DFT results

Within r2SCAN+U, Fe(SeO3)F(100) [P21/c, no. 14] (outermost layer O, subsurface FeO, from the bulk band edges) is found to have a CBM depth below vacuum of 5.00 eV.

K2CdSiS4 [C2] was studied in DFT-HSE06, where its softest optical mode frequency at q = 0 (negative if unstable) equals 59.48 cm-1.

MgV2O2(BO3) [Pbam, no. 55] was studied in r2SCAN+U, where its bulk modulus B equals 177 GPa.

Within DFT-r2SCAN, TiMnRh2 [P4/mmm, no. 123] is found to have a Drude plasma frequency of 2.22 eV, a root-mean-square Fermi velocity of 3.69 ×10⁵ m/s, a ρ0λ product of 41.3 ×10⁻¹⁶ Ω m², a minimum plasma frequency of 1.87 eV, a largest principal plasma frequency of 2.38 eV and an electrical resistivity times electron mean free path (ρ·λ) for transport along the best axis of 33.3 ×10⁻¹⁶ Ω m².

Within r2SCAN+rVV10, ZnIn2SnSb4 [I-42m, no. 121] is found to have an EFG Vzz (Zn) of 0.093 ×10²¹ V/m², a Zn quadrupolar asymmetry parameter ηQ of 0.00, a magnitude of the Zn quadrupole coupling constant of 0.273 MHz, a maximum zinc nuclear quadrupole resonance (NQR) frequency of 0.082 MHz, an EFG Vzz (In) of -0.87 ×10²¹ V/m² and an In quadrupolar asymmetry parameter ηQ of 0.00.

Within DFT-r2SCAN, PbGa2O4 [Ama2] (at 300 K) is found to have a lattice thermal conductivity along the a axis of 1.2 W/(m K), a phonon thermal conductivity along b of 1.3 W/(m K) and a κph ∥ c of 1.2 W/(m K).

Within DFT-r2SCAN, Cs3Be2PaO6 [P-3m1, no. 164] is found to have an electron effective mass in the ab plane of 1.3 m₀ and an effective mass of electrons along the crystallographic c axis of 1.6 m₀.

Ba6TeSe3Cl2 [C2/m, no. 12] was studied in r2SCAN+rVV10, where its partial DOS of Ba 5d states at EF per eV and Ba atom equals 0.60, its partial DOS of Te 5s states at EF per eV and Te atom equals 0.001, its partial DOS of Te 5p states at EF per eV and Te atom equals 0.043, its partial DOS of Se 4p states at EF per eV and Se atom equals 0.029 and its partial DOS of Cl 3p states at EF per eV and Cl atom equals 0.024.

CaTiIr2Al [I-4m2, no. 119] was studied in DFT-r2SCAN, where its real part of the relative permittivity at 633 nm equals 5.4 and its imaginary part of the relative permittivity at 633 nm equals 20.

Within r2SCAN+U, La2Co2O7 [I-4, no. 82] is found to have an energy above the ground-state hull of 188 meV/atom and a density ρ of 6.00 g/cm³.

Within r2SCAN+U, YNiF5 [C2/c, no. 15] is found to have an elastic shear modulus of 39 GPa and a Young's modulus of 104 GPa.

Within DFT-r2SCAN, SrZn2O3 [Immm, no. 71] is found to have an EFG Vzz (Sr) of 1.57 ×10²¹ V/m², a Sr quadrupolar asymmetry parameter ηQ of 0.02, a magnitude of the Sr quadrupole coupling constant of 11.5 MHz, a maximum strontium nuclear quadrupole resonance (NQR) frequency of 1.92 MHz, an EFG Vzz (Zn) of -2.78 ×10²¹ V/m² and a Zn quadrupolar asymmetry parameter ηQ of 0.65.

Within DFT-PBEsol, a Si-for-C substitution (Si_C) in Mo2GaC [R3m, no. 160] (1/7 substitution) is found to have a density of states N(E) averaged over approximately EF ± 0.4 eV of 0.556 states/eV per atom.

LaNi12B6 [Cmc21, no. 36] was studied in DFT-r2SCAN, where its absorption cross section per unit volume of a small sphere in water from 400 to 700 nm equals 19 μm²/μm³ and its absorption cross section per unit volume of a small sphere in water from 700 to 1350 nm equals 5.1 μm²/μm³.

Experiment gives Zn4InGaO7 (amorphous) an optical gap of 2.85 eV (298 K, nominal target composition, film Zn content differs, Tauc plot). Within RS-DDH, Zn4InGaO7 [P63/mmc, no. 194] ([1-100] axis strained uniaxially by +2%) is found to have a theoretical bandgap energy of 3.36 eV.

As measured, Po (R-3m) has a band gap of 0 eV (β, simple rhombohedral, metallic, no gap). rhombohedral polonium was studied in DFT (LDA), where its theoretical bandgap energy equals 0.00 eV.

LiAgSnCl6 [P-31c, no. 163] was studied in DFT-HSE06, where its theoretical bandgap energy equals 2.96 eV.

MnFe4Ga(11-22) [P-3m1, no. 164] was studied in DFT-r2SCAN, where its vacuum work function equals 3.98 eV.

Ba2N2F [C2/c, no. 15] (-1% (001) biaxial strain) was studied in DFT-r2SCAN (remark: without LO-TO splitting), where its top zone-centre optical mode equals 1320 cm-1.

Within r2SCAN+rVV10, FrK4H5 [C2/m, no. 12] is found to have an energy above the ground-state hull of 20 meV/atom, a density ρ of 2.62 g/cm³ and an E_form (SOC) of -0.274 eV/atom.

Within DFT-HSE06, Sc2Br3 [C2/m] is found to have a theoretical bandgap energy of 1.09 eV.

Within DFT-r2SCAN, La2RhGa3 [Cm, no. 8] is found to have a real part of the relative permittivity at 633 nm of -1.6 and an imaginary part of the relative permittivity at 633 nm of 19.

Within DFT-r2SCAN, a crystalline Ti3NbC4 gate electrode on a-HfO2 (remark: a learned potential made the glass; this method failed its lab check) is found to have an effective work function of 4.394 eV.

Ag5BiS6 [C2/m, no. 12] was studied in DFT-r2SCAN, where its partial DOS of Ag 4d states at EF per eV and Ag atom equals 0.26, its partial DOS of Bi 6s states at EF per eV and Bi atom equals 0.039, its partial DOS of Bi 6p states at EF per eV and Bi atom equals 0.17 and its partial DOS of S 3p states at EF per eV and S atom equals 0.58.

Mn(VO)2(PO4)2·4H2O [I4/m, no. 87] was studied in r2SCAN+U shifted to the HSE06 gap, where its zero-frequency electronic refractive index equals 1.71, its high-frequency dielectric constant equals 2.93, its optical constant n at 589 nm equals 1.74, its static electronic birefringence equals 0.204, its birefringence value (Δn) at λ = 589 nm equals 0.226 and its Abbe number (νd) equals 37.

Within DFT-HSE06, Na2FeCl4 [Pbam] is found to have a theoretical bandgap energy of 4.07 eV.

CaMnGe2O6 [C2/c, no. 15] was studied in r2SCAN+U, where its second-order elastic constant C11 equals 192 GPa, its second-order elastic constant C12 equals 75.0 GPa, its second-order elastic constant C13 equals 68.3 GPa, its second-order elastic constant C22 equals 125 GPa, its second-order elastic constant C23 equals 64.0 GPa and its second-order elastic constant C33 equals 209 GPa.

Ti4PdAu [P4/mmm] was studied in DFT-r2SCAN, where its number of 3d electrons per titanium atom in filled states equals 2.9, its barycentre of the filled part of the Ti 3d band referenced to the Fermi energy equals -1.50 eV, its number of 4d electrons per palladium atom in filled states equals 9.2, its barycentre of the filled part of the Pd 4d band referenced to the Fermi energy equals -4.11 eV, its number of 5d electrons per gold atom in filled states equals 9.6 and its barycentre of the filled part of the Au 5d band referenced to the Fermi energy equals -5.37 eV.

LaPdBr [P-3m1, no. 164] was studied in r2SCAN+rVV10, where its energy above the ground-state hull equals 55 meV/atom, its E_coh per atom equals 4.83 eV/atom and its density ρ equals 6.16 g/cm³.

Within DFT-r2SCAN, LaZrNi2Ge2 [P-3m1] is found to have a second-order elastic constant C11 of 225 GPa, a second-order elastic constant C12 of 78.9 GPa, a second-order elastic constant C13 of 71.4 GPa, a second-order elastic constant C33 of 165 GPa, a second-order elastic constant C44 of 57.0 GPa and a second-order elastic constant C14 of 15.3 GPa.

alpha-GeTe [R3m] was studied in r2SCAN+rVV10 shifted to the HSE06 gap, where its theoretical E_onset − Eg equals 0.26 eV, its lowest photon energy with direct absorption coefficient α_dir ≥ 10 μm⁻¹ equals 1.19 eV, its α_direct at λ = 589 nm equals 100 per μm and its photovoltaic efficiency limit of a 0.5 μm film from direct optical transitions equals 19.9 %.

C8H10I2 [C2/c, no. 15] was studied in r2SCAN+rVV10, where its average C Bader charge equals -0.06 e, its average H Bader charge equals 0.03 e and its average I Bader charge equals 0.09 e.